{"formula": "GeTeSe glass (atomic ratio Ge:Te:Se = 37:6:57)", "xc": "r²SCAN with HSE06's shift", "remark": "a learned potential made the glass; this method failed a lab check: Tauc gap, between like materials", "calculated Tauc gap [eV]": 1.285}
{"formula": "Si₃₀.₁Mg₄.₉O₆₅ glass", "xc": "r²SCAN with HSE06's shift", "remark": "a learned potential made the glass", "calculated Tauc gap [eV]": 6.977, "refractive index at 633 nm": 1.488}
{"formula": "Ta₁₆.₅Si₁₀.₄Ti₃.₇O₆₉.₄ glass", "xc": "r²SCAN with HSE06's shift", "remark": "a learned potential made the glass", "calculated Tauc gap [eV]": 4.674, "refractive index at 633 nm": 1.921}